Simulation summary

1. PdMgLaSi2 (P4/nmm): r2SCAN meta-GGA net magnetization 0.0 μ_B/atom
2. C10H6F2N4 (P-1): r2SCAN+rVV10 shifted to the HSE06 gap theoretical absorption onset relative to the band gap 0.04 eV, absorption threshold for vertical transitions at α = 10 μm⁻¹ 2.45 eV, absorption coefficient at 589 nm from direct transitions 0.00 per μm, ideal solar cell efficiency for a 0.5 μm thick absorber with direct absorption only 12.6 %
3. CdPd2Ti (P4/mmm): HSE06 hybrid DFT theoretical energy band gap 0.0 eV
4. CaAl2O4 (P21/c): r2SCAN meta-GGA phonon contribution to the Helmholtz free energy (T = 50 K) 82 meV/atom, phonon contribution to the Helmholtz free energy (T = 100 K) 81 meV/atom, phonon contribution to the Helmholtz free energy (T = 200 K) 74 meV/atom, phonon contribution to the Helmholtz free energy (T = 298 K) 60 meV/atom, phonon contribution to the Helmholtz free energy (T = 600 K) -14 meV/atom, phonon contribution to the Helmholtz free energy (T = 1000 K) -165 meV/atom
5. CuSbOSe (Aem2), (110) facet, outermost layer Sb, subsurface Se: r2SCAN meta-GGA γ_surf 0.3 J/m2
6. AgAs3O8 (C2/m): r2SCAN meta-GGA maximum polar-mode LO frequency ωLO 970 cm^-1
7. BiSr4NTe (I4mm), at a temperature of 600 K: r2SCAN+rVV10 frequency below which phonons contribute 50% of κL 39 cm^-1, frequency below which phonons contribute 90% of κL 304 cm^-1
8. InHBrI (R3m): DFT-LDA lowest q = 0 optical phonon frequency ν_opt (minus sign if imaginary) 26.34 cm^-1
9. BiAuNa2 (Cmcm), (100) facet: r2SCAN meta-GGA γ_surf 0.3 J/m2
10. PdS6Br2 (P-1), +1% [001] uniaxial strain: DFT (PBEsol) theoretical minimum direct band gap 0.918 eV
11. In2Pt2Sr (I4/mmm): r2SCAN meta-GGA DOS at EF with SOC 0.50 per eV per atom
12. InLuBr6 (C2): r2SCAN+rVV10 mh* at 8° from [101] 0.93 m_0, mh* at 8° from [10−1] 3.5 m_0, effective hole mass parallel to b 6.4 m_0
13. Dy2S3 (Pnma): r2SCAN+D4 formation energy per atom -2.4 eV per atom
14. Ni20Zr3B6 (Fm-3m): r2SCAN meta-GGA theoretical energy band gap 0.0 eV
15. MnSbS2Br (C2/m): r2SCAN+rVV10 and PBEsol+U ε(0) 30
16. Zn2CoTa (Fm-3m), (331) facet: r2SCAN meta-GGA (remark: perhaps lowered by a distortion) γ_surf 1.2 J/m2
17. MnN2F4 (C2/m): r2SCAN+U+rVV10 on-site magnetic moment m_Mn 2.38 μ_B
18. antiperovskite Na3OCl, vacant Cl site: r2SCAN with HSE06 band edges emission linewidth at 300 K for hole capture by the 0 charge state 0.59 eV
19. Ru2Ba5O9Br2 (P63/mmc), at a temperature of 600 K: r2SCAN meta-GGA phonon frequency below which 50% of the heat is carried for a grain size of 100 nm 42 cm^-1, phonon frequency below which 90% of the heat is carried for a grain size of 100 nm 484 cm^-1
20. F-43m BN(110) on R-3 MgPdF6(01-12): r2SCAN+rVV10 with HSE06 band edges valence-band offset (BN minus MgPdF6) 2.71 eV, conduction-band offset (BN minus MgPdF6) 4.27 eV
21. HfLa2O5 (Pnma), at a temperature of 600 K: r2SCAN meta-GGA median phonon group velocity (heat-carrying modes, minimum-κ direction) 1.6 km s⁻¹, median lifetime of phonons carrying heat along the worst-conducting direction 13 ps
22. SnAg2Sc (Pmmn): r2SCAN meta-GGA modulus of rigidity (G) 29.0 GPa, elastic modulus 77.5 GPa, lateral contraction ratio ν 0.34, D_calc 7.82 g/cc, bulk modulus of elasticity 74.1 GPa, universal elastic anisotropy index 1.2
23. BiGaO3/BaxCa1−xGeO3 (x = 0.5) heterojunction, strained to Ba0.5Ca0.5GeO3 (001): a dielectric-dependent hybrid + spin-orbit coupling valence-band offset (BiGaO3 minus Ba0.5Ca0.5GeO3) 1.085 eV, theoretical band gap Eg of BiGaO3 3.489 eV, theoretical band gap Eg of Ba0.5Ca0.5GeO3 2.394 eV
24. amorphous As15Ge12Se63Te10: r2SCAN+rVV10 (remark: a learned potential made the glass) material density 4.387 g/cc, Young's modulus E 14.708 GPa, mean coordination 2.400, avg. bond length 2.431 Å, ΔE_form -0.070 eV per atom